First-principles data

TaGaSrO5 [#15], Ti-on-Ta substitution, defect formation energy minimized over growth conditions
functional: r2SCAN with HSE06 band edges
E_f(q = +1, EF = E_VBM): 0.60 eV
E_f(q = 0, EF = E_VBM): 1.96 eV
E_f(q = -1, EF = E_VBM): 3.08 eV
E_f(q = -2, EF = E_VBM): 8.17 eV

LiN3 [#12], P-on-N substitution, Wyckoff 2d, x = 0, y = 0.5, z = 0.5, chemical potentials from the competing phases the host would decompose into
functional: r2SCAN with HSE06 band edges
E_f(q = +1, EF = E_VBM): 3.84 eV
E_f(q = 0, EF = E_VBM): 5.06 eV
E_f(q = -1, EF = E_VBM): 7.88 eV
E_f(q = -2, EF = E_VBM): 12.21 eV